DFT results

crystal, space group, functional, remark, mean electron effective mass [m_e]
Al₃As₂Sb, P3m1, r2SCAN-L, doubtful, 0.13
ZnInON, Pmc21, r2SCAN, -, 0.10
C₁₁H₁₂OS₂, P-1, r2SCAN+rVV10, -, 6.10
TiSi₆C₇, R3m, r2SCAN, -, 1.00